DFT results

According to r²SCAN+U, CaNi2F6 (calcium nickel fluoride) (P-31m, trigonal) has a phonon entropy at 50 K of 12.6 J/(mol K), a phonon entropy at 100 K of 50.4 J/(mol K), a phonon entropy at 200 K of 135.9 J/(mol K), a phonon entropy at 298 K of 207.0 J/(mol K), a phonon entropy at 600 K of 350.1 J/(mol K) and a phonon entropy at 1000 K of 461.7 J/(mol K). According to r²SCAN, Tl2Zr3OF12 (R-3m) has a phonon entropy at 50 K of 65 J/(mol K), a phonon entropy at 100 K of 158 J/(mol K), a phonon entropy at 200 K of 337 J/(mol K), a phonon entropy at 298 K of 477 J/(mol K), a phonon entropy at 600 K of 763 J/(mol K) and a phonon entropy at 1000 K of 986 J/(mol K). At the r²SCAN+U level, RbMnF4 (rubidium manganese fluoride) (P2_1/c, monoclinic) shows a phonon entropy at 50 K of 20.4 J/(mol K), a phonon entropy at 100 K of 58.8 J/(mol K), a phonon entropy at 200 K of 124.8 J/(mol K), a phonon entropy at 298 K of 172.8 J/(mol K), a phonon entropy at 600 K of 268.8 J/(mol K) and a phonon entropy at 1000 K of 343.2 J/(mol K). At the r²SCAN+rVV10 level, Ba2Bi2S5 (barium bismuth sulfide) (C2/m, monoclinic) shows a phonon entropy at 50 K of 60.3 J/(mol K), a phonon entropy at 100 K of 149.4 J/(mol K), a phonon entropy at 200 K of 279.0 J/(mol K), a phonon entropy at 298 K of 362.7 J/(mol K), a phonon entropy at 600 K of 515.7 J/(mol K) and a phonon entropy at 1000 K of 630.0 J/(mol K). According to r²SCAN, Lu2GeO5 (Pnma, orthorhombic) has a phonon entropy at 50 K of 11.2 J/(mol K), a phonon entropy at 100 K of 40.8 J/(mol K), a phonon entropy at 200 K of 104.8 J/(mol K), a phonon entropy at 298 K of 159.2 J/(mol K), a phonon entropy at 600 K of 279.2 J/(mol K) and a phonon entropy at 1000 K of 376.0 J/(mol K). As measured, Mn4Si7 (P-4c2) has a standard entropy of 228.1 J/(mol K) (298 K). At the r²SCAN level, higher manganese silicide Mn4Si7 shows a phonon entropy at 50 K of 8 J/(mol K), a phonon entropy at 100 K of 38 J/(mol K), a phonon entropy at 200 K of 128 J/(mol K), a phonon entropy at 298 K of 209 J/(mol K), a phonon entropy at 600 K of 381 J/(mol K) and a phonon entropy at 1000 K of 516 J/(mol K). At the r²SCAN+rVV10 level, Fr2LiBiBr6 (francium lithium bismuth bromide) (Fm-3m, cubic) shows a phonon entropy at 50 K of 141 J/(mol K), a phonon entropy at 100 K of 273 J/(mol K), a phonon entropy at 200 K of 432 J/(mol K), a phonon entropy at 298 K of 528 J/(mol K), a phonon entropy at 600 K of 701 J/(mol K) and a phonon entropy at 1000 K of 828 J/(mol K). According to r²SCAN+U, NiCoCrO4 (nickel cobalt chromium oxide) (P4_122, tetragonal) has a phonon entropy at 50 K of 4.2 J/(mol K), a phonon entropy at 100 K of 20.3 J/(mol K), a phonon entropy at 200 K of 68.6 J/(mol K), a phonon entropy at 298 K of 115.5 J/(mol K), a phonon entropy at 600 K of 219.8 J/(mol K) and a phonon entropy at 1000 K of 304.5 J/(mol K). According to r²SCAN, Lu3Se4O12F (P6_3, hexagonal) has a phonon entropy at 50 K of 46 J/(mol K), a phonon entropy at 100 K of 138 J/(mol K), a phonon entropy at 200 K of 312 J/(mol K), a phonon entropy at 298 K of 452 J/(mol K), a phonon entropy at 600 K of 752 J/(mol K) and a phonon entropy at 1000 K of 994 J/(mol K). According to r²SCAN, MnCuAsS4 (Imma, orthorhombic) has a phonon entropy at 50 K of 17.5 J/(mol K), a phonon entropy at 100 K of 63.0 J/(mol K), a phonon entropy at 200 K of 147.7 J/(mol K), a phonon entropy at 298 K of 209.3 J/(mol K), a phonon entropy at 600 K of 325.5 J/(mol K) and a phonon entropy at 1000 K of 413.7 J/(mol K). According to r²SCAN+U, Sc2AlVO6 (scandium aluminum vanadium oxide) (R3, rhombohedral) has a phonon entropy at 50 K of 4 J/(mol K), a phonon entropy at 100 K of 23 J/(mol K), a phonon entropy at 200 K of 87 J/(mol K), a phonon entropy at 298 K of 151 J/(mol K), a phonon entropy at 600 K of 298 J/(mol K) and a phonon entropy at 1000 K of 419 J/(mol K). At the r²SCAN level, Ca2MnAlSe5 (calcium manganese aluminum selenide) (Cmc2_1, orthorhombic) shows a phonon entropy at 50 K of 43.2 J/(mol K), a phonon entropy at 100 K of 123.3 J/(mol K), a phonon entropy at 200 K of 246.6 J/(mol K), a phonon entropy at 298 K of 328.5 J/(mol K), a phonon entropy at 600 K of 480.6 J/(mol K) and a phonon entropy at 1000 K of 594.0 J/(mol K). According to r²SCAN, pyrite-type palladium diarsenide (PdAs2) has a phonon entropy at 50 K of 6.3 J/(mol K), a phonon entropy at 100 K of 26.4 J/(mol K), a phonon entropy at 200 K of 64.5 J/(mol K), a phonon entropy at 298 K of 91.2 J/(mol K), a phonon entropy at 600 K of 141.6 J/(mol K) and a phonon entropy at 1000 K of 179.4 J/(mol K). According to r²SCAN+rVV10, ordered MgTe0.8Se0.2 (P3m1, trigonal) has a phonon entropy at 50 K of 13.2 J/(mol K), a phonon entropy at 100 K of 30.2 J/(mol K), a phonon entropy at 200 K of 56.4 J/(mol K), a phonon entropy at 298 K of 74.4 J/(mol K), a phonon entropy at 600 K of 108.0 J/(mol K) and a phonon entropy at 1000 K of 133.2 J/(mol K). At the r²SCAN level, In3SnO6 (R-3) shows a phonon entropy at 50 K of 16 J/(mol K), a phonon entropy at 100 K of 59 J/(mol K), a phonon entropy at 200 K of 153 J/(mol K), a phonon entropy at 298 K of 230 J/(mol K), a phonon entropy at 600 K of 388 J/(mol K) and a phonon entropy at 1000 K of 511 J/(mol K). At the r²SCAN level, Ti2C (Fd-3m) shows a phonon entropy at 50 K of 1.2 J/(mol K), a phonon entropy at 100 K of 8.7 J/(mol K), a phonon entropy at 200 K of 30.3 J/(mol K), a phonon entropy at 298 K of 50.4 J/(mol K), a phonon entropy at 600 K of 94.8 J/(mol K) and a phonon entropy at 1000 K of 131.1 J/(mol K).